Calculated properties

- Al2SeS (space group R3m), neutral sulfur on the selenium site, 28-atom cell: PBE+D3(BJ) average outward displacement of the defect's nearest neighbors -0.045 Å, maximum host-atom displacement Δr_max 0.053 Å
- rock-salt YBi (space group Fm-3m), (110) surface, 6.6 Å film: DFT (LDA) workfunction 4.09 eV
- LiBePO4 (space group I-4): r2SCAN0 ΔEf -2.75 eV atom⁻¹
- MoCs2Cl4 (space group P4/mmm): HSEsol largest local moment 0.73 μB, magnetisation μ0M 0.00 T